Simulation summary

1. Ba3Te2O7 (C2/c, no. 15): r²SCAN volume of the unit cell (48 atoms) 865.0 Å³
2. LuV2O6 (C2/m): SevenNet-0 (machine-learned potential) (remark: doubtful: it relaxed to a cell whose proportions differ from the given one's by over 8%) unit cell volume 271.0 Å³, number of formula units Z 2, volume per atom 15.06 Å³
3. zincblende BeS (F-43m, no. 216): PET-OMat-S (machine-learned potential) unit cell volume 116.0 Å³, number of atoms in the cell 8
4. NiCu5 (C2/m, no. 12): MACE-MPA-0 (machine-learned potential) conventional cell volume (12 atoms) 141.8 Å³
5. Ru3CoNiAl5 (P4mm): MACE-MPA-0 (machine-learned potential) unit cell volume 129.5 Å³, number of atoms in the cell 10
6. Sr7CrTa4V4O24 (Cmm2, no. 35): HSE06 conventional cell volume (80 atoms) 997.6 Å³
7. PrCo2B2 (I4/mmm, no. 139): r²SCAN volume of the unit cell (Z = 2) 128.7 Å³, volume per atom 12.87 Å³
8. GaSbO4 (Pnc2, no. 30): PBEsol cell volume V 128.3 Å³, number of formula units Z 2, volume per atom 10.69 Å³
9. Sc2GaN3 (I4/mmm): PET-OMAD-S (machine-learned potential) unit cell volume 127.9 Å³, number of atoms in the cell 12
10. HfNi4Au (F-43m, no. 216): HISS+SOC unit-cell volume (Z = 4) 304.3 Å³, volume per atom 12.68 Å³
11. Cu3SbSe4 (Fmm2, no. 42): MACE-MPA-0 (machine-learned potential) cell volume (Z = 4) 755.4 Å³
12. ScTi3N4 (Cmmm, no. 65): r²SCAN cell volume V 157.8 Å³, number of atoms in the cell 16
13. Ba2Ir3Ag (R-3m): r²SCAN conventional cell volume (hexagonal axes) 383.2 Å³, number of formula units Z 3
14. Na4SrSi2Te6 (C2, no. 5): r²SCAN+rVV10 unit cell volume 807.0 Å³, number of formula units Z 2
15. hexagonal close-packed Ta: revTPSS volume of the unit cell 36.35 Å³, number of atoms in the cell 2, volume per atom 18.17 Å³
16. HfW15Ru48 (Fmm2, no. 42): r²SCAN conventional cell volume 3612 Å³, number of atoms in the cell 256
17. YPdAgGe2 (I-4m2, no. 119): r²SCAN volume of the unit cell 187.8 Å³, number of formula units Z 2
18. MgCrF6 (R-3, no. 148): PET-OMat-S (machine-learned potential) unit cell volume (hexagonal axes) 316.1 Å³, number of formula units Z 3
19. Hf2N2S (Immm, no. 71): r²SCAN+rVV10 cell volume 164.4 Å³, number of atoms in the cell 10
20. Lu4Zr3TiO14 (R-3m, no. 166): MACE-MPA-0 (machine-learned potential) unit cell volume (hexagonal axes) 833.4 Å³, number of formula units Z 3, volume per atom 12.63 Å³
21. CrAsF (Pc): r²SCAN+rVV10 unit-cell volume (Z = 4) 198.7 Å³, volume per atom 16.56 Å³
22. Pb2TiO3F2 (P4/nmm, no. 129): HSE06 conventional cell volume (16 atoms) 231.5 Å³
23. Mn6MoO12 (R-3, no. 148): r²SCAN volume of the unit cell (hexagonal axes) 584.2 Å³, number of formula units Z 3
24. hcp Cu (P6_3/mmc, no. 194): SevenNet-l3i5 (machine-learned potential) unit cell volume 23.57 Å³, number of atoms in the cell 2